First-principles data

rhombohedral Ni6Nb6Ta [R-3m] by r²SCAN → volume of the unit cell (hexagonal axes, Z = 3) 558.5 Å³
orthorhombic AlGa2Sb3 [Imm2] by GGA-PBEsol → volume of the unit cell 345.8 Å³, number of formula units Z 2
AlGaSb2 [P-4m2] by PBE+D3(BJ) → volume of the unit cell 115.4 Å³, number of atoms in the cell 4
orthorhombic AlAg [Pmmn] by PET-MAD-S 1.6 (machine-learned potential) → volume of the unit cell 65.62 Å³, number of atoms in the cell 4
ferberite (FeWO4) [P2/c] by PET-OMat-S (machine-learned potential) → volume of the unit cell (12 atoms) 142.0 Å³
trigonal ZrRhTe4 [P-3m1] by r2SCAN+rVV10 → volume of the unit cell (6 atoms) 164.3 Å³, volume per atom 27.39 Å³
CrCo2Al [Fm-3m] by PET-OMat-S (machine-learned potential) → volume of the unit cell (Z = 4) 185.7 Å³
tetragonal ZrHfZn2O6 [P4/mmm] by MACE-MPA-0 (machine-learned potential) → volume of the unit cell 138.6 Å³, number of atoms in the cell 10